Task: estimate the r2SCAN+U result for Sr3Ti5O12 (space group C2/c).
Answer: conduction-band effective mass 4.80 mₑ

Task: estimate the r²SCAN result for monoclinic Ag5Zn7 (space group #12).
Answer: CIELAB lightness 88, a* coordinate in CIELAB color space 0.00, CIELAB b* (+ yellow, − blue) 1 and colour coordinate C* (CIELAB) 1

Q: What does a learned potential, on slabs that it relaxed and DFT didn't give for orthorhombic ZnGaSnSb3 (space group #44)?
A: The weighted surface energy ⟨γ⟩ from the Wulff construction (slabs optimised with an ML potential, not with DFT) is 0.68 J/m², the surface area share of the dominant form in the equilibrium morphology (slabs relaxed by ML potential, not DFT) is 18 %, the flatness of the Wulff construction from slabs optimized with a machine-learned interatomic potential and not with DFT is 1.078, the elongation of the Wulff polyhedron based on surface slabs relaxed by a machine-learned force field instead of DFT is 1 and the Wulff shape sphericity (MLIP-relaxed slabs, no DFT relaxation) is 0.98.

Q: What does r²SCAN give for LiUO2(PO4) (space group P-1)?
A: The O 2p PDOS per atom integrated over occupied states is 4.8 and the normalized first moment of the occupied O 2p projected density of states about the VBM is -2.56 eV.

Q: What does r2SCAN+rVV10 give for tetragonal Ag2MnGaSe4 (space group #82) (temp. 300 K)?
A: The cubic anharmonicity of the forces at classical thermal amplitudes as a percentage of the harmonic term is 25, the 4ph percentage of the scattering rate of heat-carrying modes is 30 and the Wigner coherence term as a percentage of total κL is 11.

Task: estimate the r2SCAN+rVV10 result for monoclinic AgAuSn2Te4 (space group #10).
Answer: bulk resistivity times mean free path along the axis where the product is largest 20.8 ×10⁻¹⁶ Ω m²

Q: What does r2SCAN shifted to the HSE06 gap give for tetragonal Na4SbO5 (space group #79)?
A: The calculated absorption onset relative to the band gap is 0.00 eV, the photon energy hν at the 10 per micron onset of direct absorption is 1.01 eV and the limiting efficiency of a 0.5-micrometre-thick solar cell based on the direct absorption spectrum is 24.0 %.

Q: What does r²SCAN give for cubic Rh12GaB6 (space group #204)?
A: The magnetization M is 0.12 μB per atom.

Task: estimate the r2SCAN+U+rVV10 result for monoclinic K2AgVCl6 (space group #12).
Answer: formation energy relative to the convex hull 22 meV/atom and theoretical density 2.93 g/cc

Task: estimate the HSE06 result for triclinic YMn2S4 (space group #2).
Answer: calculated band-gap energy 1.08 eV

Q: What does r2SCAN+rVV10 give for cubic LiInSi(1 1 1) (space group #216) (remark: may be polar)?
A: The surface energy per unit area is 0.91 J/m².

Task: estimate the PBEsol+DMFT result for tetragonal iron dioxide (space group #136) (remark: not the ground state; doubtful: differences from other cells or methods may come from unequal k-meshes, smearings or other settings).
Answer: maximum PM-phase persistent d-shell moment 1.881 μ_B, largest unscreened (instantaneous) d-shell local moment 2.325 μ_B and mass enhancement factor 4.633